First-principles data

According to DFT (LDA), chromium selenide (CrSe) [No. 194] (remark: not the ground state) has a magnetic moment of 3.13 μB/formula unit.

According to PBEsol+SOC, lithium vanadium fluoride (LiVF₄) [No. 65] (remark: another spin order may be lower) has a magnetic moment of 2.00 μB/formula unit.

At the HSEsol level, Zn₃Ga₄Ge₆N₁₄ [No. 143] shows a net magnetisation of 0.00 μB per formula unit.

At the optB88-vdW level, Mn4Ir3PtSn4 [P-43m] (remark: not the ground state) shows a total magnetic moment of 13.85 μB per formula unit.

At the DFT (r2SCAN) level, Ag6HgO8 [Fm-3m] shows a net magnetic moment of 0.00 μB/formula unit.

At the MS2 level, Er3AlN [Pm-3m] (remark: other calculations of this phase find no net moment) shows a net magnetisation of 8.57 μB per formula unit.

At the DFT (r2SCAN) level, L12 Fe₃Ge shows a total spin moment of 7.81 μB/formula unit.

At the DFT (r2SCAN) level, lithium titanium antimonide (Li₂Ti₃Sb₃) [No. 193] shows a total spin moment of 0.00 μB/formula unit.

According to r2SCANh, FeAu(CO₃)₂ [No. 2] has a magnetic moment of 0.00 μB/formula unit.

According to PBEsol+SOC, TaMnPt2 [I4/mmm] (remark: other calculations of this phase find no net moment) has a magnetic moment of 2.68 μB per formula unit.

At the r2SCAN+rVV10 level, Mg₃(BO₃)(OH)₃ [No. 187] shows a net magnetic moment of 0.00 μB/formula unit.

According to hybrid DFT (HSE06), TaNb₂O₇F [No. 65] has a magnetic moment of 0.00 μB per formula unit.

At the hybrid DFT (HSE06) level, Zn₂Al₃SiAsTe₇ [No. 6] shows a magnetic moment per formula unit of 0.00 μB.

According to DFT (PBEsol), L12-ordered Fe₃Pt has a net moment of 8.06 μB/formula unit.

According to DFT (r2SCAN), lanthanum hafnium oxide (La₂HfO₄) [No. 12] has a net magnetisation of 0.00 μB per formula unit.

At the r2SCAN+rVV10 level, BaBe2N2 [I4/mcm] shows a total magnetic moment of 0.00 μB/formula unit.

According to r2SCANh, CuMg2InSe4 [Cm] has a magnetic moment per formula unit of 0.00 μB.

At the DFT (r2SCAN) level, magnesium platinum silicide (MgPt₅Si) [No. 123] shows a magnetic moment per formula unit of 0.00 μB.

According to r2SCAN+U, nickel chromium oxide (NiCrO₃) [No. 161] has a total magnetization per formula unit of 4.0 μ_B.

At the r2SCAN+rVV10 level, thallium praseodymium sulfide (TlPrS₂) [No. 166] (remark: 4f moments left out) shows a magnetic moment of 0.00 μB per formula unit.

At the DFT (r2SCAN) level, intermetallic ZrMnFe [No. 74] shows a total magnetic moment per formula unit of 3.62 μB.

According to hybrid DFT (HSE06), MnO2 [P42nm] has a magnetic moment per formula unit of 0.00 μB.

At the r2SCAN+U level, lead manganese osmium oxide (PbMn₂OsO₈) [No. 65] shows a total magnetic moment of 0.00 μB per formula unit.

According to r2SCAN+rVV10, Ru₂Cl₃F₅ [No. 5] has a total magnetic moment per formula unit of 4.0 μB.